{"compound": "SrLi₂Pt", "space_group": "Cmcm, no. 63", "method": "DFT (PBEsol)", "cell volume V [Å³]": 351.8, "number of atoms in the cell": 16}
{"compound": "YPd₂In", "space_group": "Fm3̄m, no. 225", "method": "PET-OMAD-S (machine-learned potential)", "cell volume V [Å³]": 299.1, "number of formula units Z": 4}
{"compound": "YAg₂Al₂", "space_group": "I4/mmm, no. 139", "method": "DFT (r2SCAN)", "cell volume V (Z = 2) [Å³]": 199.8}
{"compound": "BaAgAl", "space_group": "P4/nmm", "method": "DFT (PBEsol)", "cell volume V [Å³]": 168.5, "number of formula units Z": 2}
{"compound": "HfSi2O6", "space_group": "C2", "method": "PET-OMAD-S (machine-learned potential)", "cell volume V [Å³]": 279.5, "number of atoms in the cell": 18, "volume per atom [Å³]": 15.53}
{"compound": "Nb₄WMo", "space_group": "Cmmm, no. 65", "method": "DFT (r2SCAN)", "cell volume V (12 atoms) [Å³]": 205.9}
{"compound": "CdSn₄Te₅", "space_group": "R3̄m, no. 166", "method": "r²SCAN+rVV10", "cell volume V (hexagonal axes, 30 atoms) [Å³]": 924.9}
{"compound": "NiB", "space_group": "P21/m", "method": "DFT (r2SCAN)", "cell volume V (4 atoms) [Å³]": 31.59}
{"compound": "FeIn₂Te₄", "space_group": "I4̄2m, no. 121", "method": "r²SCAN+rVV10", "cell volume V [Å³]": 471.9, "number of atoms in the cell": 14}
{"compound": "Sc3AsSeS", "space_group": "Imm2", "method": "MS-B86bl", "cell volume V (12 atoms) [Å³]": 238.5}
{"compound": "delafossite copper indium oxide", "method": "PBEsol+D3", "cell volume V (hexagonal axes, Z = 3) [Å³]": 164.4, "volume per atom [Å³]": 13.70}
{"compound": "K3CeTa2O9", "space_group": "P-3m1", "method": "DFT (r2SCAN)", "cell volume V (Z = 1) [Å³]": 214.2}